Calculated properties

We ran DFT-HSE06 on AgGa3 in P4/mmm and found that its cell volume per atom is 17.8 A^3/atom.
When chlorine on the selenium site in In4Se3 in Pnnm (4g (0.34, 0.42, 0), in the defect's most favourable growth limit) is calculated with r2SCAN+rVV10 with HSE06 band edges, the formation energy at the VBM for charge state +1 is -0.18 eV, the formation energy at the VBM for charge state 0 is 0.41 eV and the formation energy at the VBM for charge state -1 is 1.73 eV.